Computed values

monoclinic Ge(TeO3)2 in P2_1/c, no. 14 was studied in r2SCANh, where its static dielectric constant equals 8.
Within r²SCAN, monazite-type calcium sulfate in P2_1/c, no. 14 is found to have a static dielectric constant of 9. In the lab, CaSO4 (anhydrite, Cmcm) shows a static permittivity of 6.09.
Ca2MgMoN4 in Pmn21 was studied in r²SCAN, where its static dielectric constant equals 11.
Within r2SCAN and r2SCAN+rVV10, tetragonal HgZnTe2 in P-4m2, no. 115 is found to have a static dielectric constant of 16.
Hf7TiO16 in P-1 was studied in r²SCAN, where its static dielectric constant equals 20.
orthorhombic Li2SrAsH in Cmcm, no. 63 was studied in SG4, where its static dielectric constant equals 21.
PbV2O6 in C2/m was studied in r2SCAN and r2SCAN+rVV10, where its static dielectric constant equals 21.
Within N12, orthorhombic Mg2PAs3 in Cmc2_1, no. 36 (remark: doubtful) is found to have a static dielectric constant of 15.
Within r²SCAN, monoclinic SrPd(SeO3)2 in C2/c, no. 15 is found to have a static dielectric constant of 7.
SmFe3(BO3)4 in R32 was studied in r2SCAN+U and HSE06, where its static dielectric constant equals 18.
Within r²SCAN, La3NOSeS in Cm is found to have a static dielectric constant of 19.
Within r²SCAN, trigonal Ba2ZnF6 in P-3m1, no. 164 (+1.5% uniaxial strain along [0001], other dimensions held) is found to have a static dielectric constant of 14.
TeS in P1 was studied in r2SCAN and r2SCAN+rVV10, where its static dielectric constant equals 16.
tetragonal GaAl4As5 in I-4m2, no. 119 was studied in r²SCAN, where its static dielectric constant equals 11.
YBi(BO3)2 in R-3 was studied in r²SCAN, where its static dielectric constant equals 21.
Within r2SCAN and r2SCAN+rVV10, Ga3AlSe4 in P63mc is found to have a static dielectric constant of 9.
Within r2SCAN+U and HSE06, monoclinic SrNiSi2O6 in C2/c, no. 15 is found to have a static dielectric constant of 10.
Within r²SCAN, trigonal LaRhTeO6 in P-31c, no. 163 is found to have a static dielectric constant of 14.
CeB2O4Cl in P-1 was studied in r2SCAN+U and HSE06, where its static dielectric constant equals 11.
Within r²SCAN, monoclinic Y2Ag3BiS6 in C2/m, no. 12 is found to have a static dielectric constant of 36.
Within r2SCAN+rVV10 and HSE06, monoclinic C7H7ClCoN2O4 in C2/c, no. 15 is found to have a static dielectric constant of 5.
orthorhombic AgCu2PS4 in Pmn2_1, no. 31 (-0.8% biaxial strain in the (001) plane) was studied in r²SCAN, where its static dielectric constant equals 9.
Rb2YScS4 in P-3m1 was studied in r²SCAN, where its static dielectric constant equals 12.
tetragonal LaBi2O4I in P4/mmm, no. 123 was studied in r²SCAN, where its static dielectric constant equals 34.